First-principles data

Within r2SCAN, cubic Mn₂FeSi (F4̄3m) is found to have a volume-normalised absorption cross-section of a small spherical particle in water over 400–700 nm of 8.8 μm²/μm³ and a volume-normalised absorption cross-section of a small spherical particle in water over 700–1350 nm of 2.8 μm²/μm³.

Within r2SCAN, Rh5Zn2Al (I4/mmm) is found to have a ΔEf of -0.44 eV per atom.

W2Ga2Al7 (C2/m) was studied in r2SCAN, where its W 5d orbital occupancy per atom equals 5.5, its occupied W 5d band center relative to the Fermi level equals -2.64 eV, its Ga 4s orbital occupancy per atom equals 1.0, its occupied Ga 4s band center relative to the Fermi level equals -7.36 eV, its Ga 4p orbital occupancy per atom equals 2.3 and its occupied Ga 4p band center relative to the Fermi level equals -4.28 eV.

LaSnS3 (Pnma) was studied in r2SCAN, where its computed band-gap energy (incl. SOC) equals 0.00 eV.